Simulation summary

Cl2IK (P63/mmc) was studied in DFT-r2SCAN, where its mean high-frequency relative permittivity equals 2.590, its static refractive index n(0) averaged over directions equals 1.609 and its birefringence (n_e − n_o) equals 0.472.
Cs2KO4Re (I-4) was studied in DFT-HSE06, where its calculated minimum direct energy gap equals 3.16 eV, its calculated electronic band gap E_g with SOC included equals 2.92 eV and its calculated E_g^dir (with SOC) equals 3.16 eV.
O3SbY3 (C2/m) was studied in DFT-HSE06, where its calculated E_g equals 0.9 eV.
Pt9Sc2Ti (P4/mmm) was studied in DFT-r2SCAN, where its absorption cross section per unit volume of a small sphere in water from 400 to 700 nm equals 7.3 μm²/μm³ and its absorption cross section per unit volume of a small sphere in water from 700 to 1350 nm equals 2.9 μm²/μm³.
Within DFT-r2SCAN, O5SrTi2 (Cmcm) is found to have an elastic constant C44 of 64.7 GPa, an elastic constant C55 of 103 GPa and an elastic constant C66 of 60.9 GPa.
BiCl6NaSr (P-31c) was studied in r2SCAN shifted to the HSE06 gap with spin–orbit coupling, where its n_o(589 nm) equals 1.94 and its refractive index n_c at 589 nm equals 1.90.
Co4NiTa (F-43m) was studied in DFT-PBEsol, where its DOS within ~0.2 eV of E_F equals 1.720 states/eV per atom, its spin polarisation in the vicinity of the Fermi level equals -66.03 %, its polycrystalline shear modulus in the Voigt-Reuss-Hill approximation equals 100.7 GPa, its VRH-averaged elastic modulus E equals 264.8 GPa, its elastic constant C11 equals 370.2 GPa and its elastic constant C12 equals 172.6 GPa.
CaF14H2Sb2 (P21/c) was studied in r2SCAN shifted to the HSE06 gap, where its direct absorption onset at α = 1 μm⁻¹ equals 7.90 eV, its calculated E_onset − E_g equals 0.37 eV, its direct absorption onset at α = 10 μm⁻¹ equals 8.39 eV, its coefficient of direct absorption for 589 nm light equals 0.00 per μm and its ideal solar cell efficiency for a 0.5 μm thick absorber with direct absorption only equals 0.0 %.
Within r2SCAN+rVV10, amorphous C48H27Si25 at 2.115 g/cm³ (remark: a learned potential made the glass) is found to have an isotropic pressure of -2.4 GPa.
Within r2SCAN with spin–orbit coupling, valence-band holes in AgBO2 (I-42d) is found to have a maximum PF/τ at 300 K of 25 ×10¹⁰ W/(m K² s), a maximum PF/τ at 600 K of 41 ×10¹⁰ W/(m K² s) and a maximum PF/τ at 900 K of 41 ×10¹⁰ W/(m K² s).
C8H14K2O12 (P21/c) was studied in r2SCAN+rVV10, where its E(VB) − E(VB−1) equals 0.00 eV.
The (100) surface of CaO12Pt4Zn3 (Im-3) was studied in DFT-r2SCAN, where its work function equals 6.8 eV.